Simulation summary

1. Ga2GeTe (I-42d): r2SCAN with spin-orbit coupling ΔSO (r2SCAN+SOC) 0.517 eV, VBM spin splitting (r2SCAN) 0.000 meV, Rashba parameter at the VBM (r2SCAN) 0.08 eV Å, r2SCAN spin splitting at the conduction band minimum 0.000 meV, Rashba coupling strength αR at the bottom of the conduction band in r2SCAN 0.09 eV Å
2. thallium mercury indium telluride (TlHgInTe₄) (I4̄): r2SCAN with spin-orbit coupling ΔSO (r2SCAN+SOC) 0.785 eV, VBM spin splitting (r2SCAN) 22 meV, Rashba parameter at the VBM (r2SCAN) 1.30 eV Å, r2SCAN spin splitting at the conduction band minimum 21 meV, Rashba coupling strength αR at the bottom of the conduction band in r2SCAN 1.41 eV Å
3. KNaCaSn intermetallic (F4̄3m): r2SCAN with spin-orbit coupling ΔSO (r2SCAN+SOC) 0.312 eV, VBM spin splitting (r2SCAN) 0.000 meV, r2SCAN spin splitting at the conduction band minimum 0.000 meV, valley splitting Δv of the valence band edge at the r²SCAN level 0.000 meV
4. strontium bismuth bromide (Sr₃BiBr₃) (Pm3̄m): r2SCAN with spin-orbit coupling ΔSO (r2SCAN+SOC) 1.645 eV, VBM spin splitting (r2SCAN) 0.000 meV, Rashba parameter at the VBM (r2SCAN) 0.00 eV Å, r2SCAN spin splitting at the conduction band minimum 0.000 meV, Rashba coupling strength αR at the bottom of the conduction band in r2SCAN 0.00 eV Å
5. mercury indium gallium telluride (HgInGaTe₄) (I4̄): r2SCAN with spin-orbit coupling ΔSO (r2SCAN+SOC) 0.778 eV, VBM spin splitting (r2SCAN) 0.000 meV, Rashba parameter at the VBM (r2SCAN) 0.08 eV Å, r2SCAN spin splitting at the conduction band minimum 2 meV, Rashba coupling strength αR at the bottom of the conduction band in r2SCAN 0.33 eV Å
6. zinc indium gallium telluride (ZnInGaTe₄) (I4̄): r2SCAN with spin-orbit coupling ΔSO (r2SCAN+SOC) 0.821 eV, VBM spin splitting (r2SCAN) 0.000 meV, Rashba parameter at the VBM (r2SCAN) 0.14 eV Å, r2SCAN spin splitting at the conduction band minimum 9 meV, Rashba coupling strength αR at the bottom of the conduction band in r2SCAN 0.29 eV Å
7. lutetium yttrium copper telluride (LuYCu₂Te₄) (P2/m): r2SCAN with spin-orbit coupling ΔSO (r2SCAN+SOC) 0.708 eV, VBM spin splitting (r2SCAN) 0.000 meV, Rashba parameter at the VBM (r2SCAN) 0.00 eV Å, r2SCAN spin splitting at the conduction band minimum 0.000 meV, Rashba coupling strength αR at the bottom of the conduction band in r2SCAN 0.00 eV Å
8. barium cadmium arsenide (Ba₂CdAs₂) (Cmc2₁): r2SCAN with spin-orbit coupling ΔSO (r2SCAN+SOC) 0.186 eV, VBM spin splitting (r2SCAN) 1 meV, Rashba parameter at the VBM (r2SCAN) 0.09 eV Å, r2SCAN share of the spin texture along one axis near the VBM 78 %, overall single-axis fraction of the VBM spin texture (r2SCAN) 78 %